Calculated properties

Q: What does vdW-DF3-opt2 give for Cs2Cl (P-3m1)?
A: The cell volume V (Z = 1) is 182.5 Å³.

Q: What does r2SCAN meta-GGA give for La6RuZn5 (Immm)?
A: The unit-cell volume is 616.6 Å³, the number of atoms in the cell is 24 and the volume per atom is 25.69 Å³.

Q: What does HISS give for Hf2NbIn (Cmcm)?
A: The unit cell volume (16 atoms) is 331.4 Å³.

Q: What does r2SCAN+rVV10 give for wurtzite-kesterite Cu2ZnSiS4?
A: The unit cell volume (Z = 2) is 283.5 Å³ and the volume per atom is 17.72 Å³.

Task: estimate the PET-OMat-S (machine-learned potential) result for LaScAl2 (P4/mmm).
Answer: unit-cell volume 92.76 Å³ and number of atoms in the cell 4

Q: What does SevenNet-0 (machine-learned potential) give for HfGeSi2O8 (Pmmm)?
A: The unit cell volume (Z = 1) is 115.9 Å³.

Q: What does r2SCAN+D3(BJ)-ATM give for Au2In (I4/mcm)?
A: The unit cell volume is 247.2 Å³ and the number of atoms in the cell is 12.

Q: What does r2SCAN meta-GGA give for Ca2AgIrO6 (P1)?
A: The unit cell volume (10 atoms) is 129.4 Å³ and the volume per atom is 12.94 Å³.

Q: What does r2SCAN meta-GGA give for Nb15In (Pm-3m)?
A: The unit cell volume is 291.1 Å³, the number of atoms in the cell is 16 and the volume per atom is 18.19 Å³.

Q: What does SevenNet-l3i5 (machine-learned potential) give for Sn2SeS3 (R-3m)?
A: The unit-cell volume (hexagonal axes) is 915.6 Å³ and the number of formula units Z is 6.

Q: What does r2SCAN+U give for LiCu3Hf2O6 (C2/m)?
A: The conventional cell volume is 308.2 Å³ and the number of atoms in the cell is 24.

Task: estimate the r2SCAN meta-GGA result for Sn2LaTaO6 (R-3).
Answer: conventional cell volume (hexagonal axes) 460.9 Å³, number of atoms in the cell 30 and volume per atom 15.36 Å³